DFT results

r2SCAN+rVV10 with HSE06 band edges predicts that a tantalum-for-titanium substitution (Ta_Ti) in rubidium titanium bromide (RbTi₂Br₉) (P2/c) has a photoluminescence linewidth at room temperature for recombination of a valence-band hole with the defect in charge state 0 of 0.38 eV. r2SCAN with HSE06 band edges gives a rhodium-for-silicon substitution (Rh_Si) in α-silicon nitride (Wyckoff position 6c at (0.08, 0.51, 0)) a full width at half maximum of the emission band at room temperature for electron capture at charge 0 of 0.63 eV. r2SCAN+rVV10 with HSE06 band edges gives a vacancy on the zinc sublattice (V_Zn) in ordered Cd₀.₅Zn₀.₅Se (I-42d) (remark: further charges may be stable) a full width at half maximum of the emission band at room temperature for electron capture at charge -1 of 0.34 eV. r2SCAN+rVV10 with HSE06 band edges predicts that substitutional carbon (C_P) in fibrous red phosphorus (P-1) (on the 2i (0.04, 0.1, 0.35) site) has a full width at half maximum of the emission band at room temperature for electron capture at charge 0 of 0.32 eV. r2SCAN with HSE06 band edges predicts that S on N's site in Ba4TiN4 (P-1) (site 2i at 0.08 0.64 0.14) (remark: further charges may be stable) has a photoluminescence linewidth at room temperature for recombination of a valence-band hole with the defect in charge state 0 of 0.35 eV. r2SCAN with HSE06 band edges predicts that a lithium-for-calcium substitution (Li_Ca) in calcium zinc oxide (Ca₂ZnO₃) (Cmc2₁) (remark: further charges may be stable) has a full width at half maximum of the emission band at room temperature for electron capture at charge 0 of 0.56 eV. r2SCAN with HSE06 band edges gives an oxygen-for-phosphorus substitution (O_P) in BeSnAsP (I2₁2₁2₁) (remark: further charges may be stable) a full width at half maximum of the emission band at room temperature for electron capture at charge +1 of 0.34 eV. r2SCAN+rVV10 with HSE06 band edges gives Fe on K's site in K3BAs2 (C2/c) (site 8f at 0.2 0.45 0.98) a full width at half maximum of the emission band at room temperature for electron capture at charge +1 of 0.48 eV.